DFT results

## β-SiC, carbon-site aluminum (Al_C)
HSE results
remark: further charges may be stable
zero phonon line (hole capture at charge -1): 1.83 eV
relaxation energy (hole capture at charge -1): 0.35 eV
mean phonon energy (hole capture at charge -1): 77 meV
lower bound on the Huang Rhys factor (hole capture at charge -1): 4.6
classical barrier to nonradiative capture (hole capture at charge -1): 1.53 eV
emission peak if radiative (hole capture at charge -1): 1.47 eV

## Na2LuMoO8P [#73], sodium vacancy (V_Na)
r²SCAN with HSE06 band edges results
zero phonon line (electron capture at charge 0): 4.31 eV
relaxation energy (electron capture at charge 0): 1.47 eV
mean phonon energy (electron capture at charge 0): 78 meV
lower bound on the Huang Rhys factor (electron capture at charge 0): 18.8
classical barrier to nonradiative capture (electron capture at charge 0): 1.38 eV
emission peak if radiative (electron capture at charge 0): 2.84 eV

## zincospiroffite (Zn2Te3O8), tellurium self-interstitial (Te_i)
r²SCAN with HSE06 band edges results
remark: further charges may be stable
zero phonon line (electron capture at charge +2): 2.47 eV
relaxation energy (electron capture at charge +2): 1.63 eV
mean phonon energy (electron capture at charge +2): 23 meV
lower bound on the Huang Rhys factor (electron capture at charge +2): 71.4
classical barrier to nonradiative capture (electron capture at charge +2): 0.11 eV
emission peak if radiative (electron capture at charge +2): 0.84 eV

## ZrSe3 [#11], selenium-site antimony (Sb_Se), site 2e at 0.61 0.25 0.83
r²SCAN+rVV10 with HSE06 band edges results
zero phonon line (hole capture at charge -1): 0.72 eV
relaxation energy (hole capture at charge -1): 0.17 eV
mean phonon energy (hole capture at charge -1): 22 meV
lower bound on the Huang Rhys factor (hole capture at charge -1): 7.8
classical barrier to nonradiative capture (hole capture at charge -1): 0.45 eV
emission peak if radiative (hole capture at charge -1): 0.55 eV